First-principles data

1. Mn-Co-Al compound MnCoAl2 in No. 123: PBE density of electronic states g(E) within roughly 0.2 eV on either side of the Fermi level 0.637 states/eV per atom, average Fermi velocity 2.994 10⁵ m/s, spin polarization P close to the Fermi level -66.39 %, largest local magnetic moment (spin contribution) 1.834 μ_B
2. FeClF2 in No. 136: r2SCAN cell volume per atom 15 Å³ per atom